DFT results

Crystal, Symmetry, Functional, Result
Zr2CrCo3, R-3m, DFT (r2SCAN), average spin moment per Cr atom including induced moments 1.93 μB; average spin moment per Co atom including induced moments 1.02 μB
EuSrAsBr, R3m, r2SCAN+U, average spin moment per Eu atom including induced moments 6.98 μB
VLi2O2F, C2/m, DFT (r2SCAN), average spin moment per V atom including induced moments 1.83 μB
SnPdRhNi, I-4m2, DFT (r2SCAN), average spin moment per Ni atom including induced moments 0.98 μB
AgAl2O7B2, C2, DFT (r2SCAN), average spin moment per Ag atom including induced moments 1 μB
Al5Mn2, C2/m, DFT (r2SCAN), average spin moment per Mn atom including induced moments 2.77 μB
C12H8MnN10, P-1, r2SCAN+rVV10, average spin moment per Mn atom including induced moments 5 μB
CoBaSbO5, C2/c, r2SCAN+U, average spin moment per Co atom including induced moments 4 μB